Simulation summary

formula	space group	system	functional	result
C10H12Br4Cl2CuN2O	No. 2	-	r2SCAN+rVV10	magnitude of the O quadrupole coupling constant 8.79 MHz; O NQR frequency ν_NQR (highest line) 2.40 MHz
NaBHfO4	No. 82	-	PBEsol	B0 54 GPa
yttrium silver fluoride (YAgF4)	No. 109	-	r2SCAN shifted to the HSE06 gap	direct absorption edge (α = 1 μm⁻¹) 5.02 eV; calculated energy difference ΔE (absorption onset minus band gap) 0.76 eV; direct absorption edge (α = 10 μm⁻¹) 7.46 eV; direct absorption coefficient at 589 nm 0.00 per μm; photovoltaic efficiency limit of a 0.5 μm film from direct optical transitions 0.0 %
Fe3CoAl4	P4/mmm	-	r2SCAN	density ρ 5.69 g/cm3; signed distance to the hull of all other phases (positive above) 15 meV/atom; energy of cohesion 4.44 eV atom⁻¹; electronic DOS g(EF) 0.23 per eV per atom
Cu2O	Pn-3m	Cl on O's site next to interstitial H	HSE06	trap level Et − Ev (+2/+1) 0.17 eV; trap depth Ec − Et (+2/+1) 1.86 eV; trap level Et − Ev (+1/0) 0.39 eV; trap depth Ec − Et (+1/0) 1.64 eV; trap level Et − Ev (0/-1) 1.72 eV; trap depth Ec − Et (0/-1) 0.31 eV
In3AlAs2Sb2	Pmm2	-	PET-OMAD-S (machine-learned potential)	shear modulus (VRH average) 22.71 GPa; Hill Young's modulus EH 58.97 GPa; Voigt-Reuss-Hill Poisson ratio ν_VRH 0.298; empirical Vickers hardness estimate 3.429 GPa; polycrystalline longitudinal elastic wave velocity vl 3.856 km s⁻¹; isotropic aggregate VS 2.067 km s⁻¹
Gd5C6Cl3	No. 12	-	r2SCAN	mean atoms-in-molecules (AIM) charge on Gd 1.79 e; mean atoms-in-molecules (AIM) charge on C -1.09 e; mean atoms-in-molecules (AIM) charge on Cl -0.79 e
Ca-Au-Ga compound Ca2AuGa3	No. 8	-	r2SCAN	interband contribution to ε2 at 0.5 eV 18; interband contribution to ε2 at 0.75 eV 32; interband contribution to ε2 at 1 eV 29; interband contribution to ε2 at 1.25 eV 25; interband contribution to ε2 at 1.5 eV 25; interband contribution to ε2 at 2 eV 22